First-principles data

Q: What does r2SCAN+rVV10 give for Sr2MgBi2 [Cmc21]?
A: The density is 5.82 g/cm³, the energy above competing phases is -34 meV/atom and the cohesive energy is 3.13 eV/atom.

Task: estimate the r2SCAN meta-GGA result for ThCr2Si2-type LaCo$_2$Si$_2$.
Answer: net moment 0.00 μB per atom

Q: What does DFT (PBEsol) give for Ti$_2$TcH$_2$ [I4/mmm, no. 139]?
A: The volume is 10.0 Å³ per atom.

Q: What does r2SCAN meta-GGA give for Ni$_3$Fe$_3$Se$_5$S$_3$ [Cm, no. 8]?
A: The net moment is 0.01 μB per atom.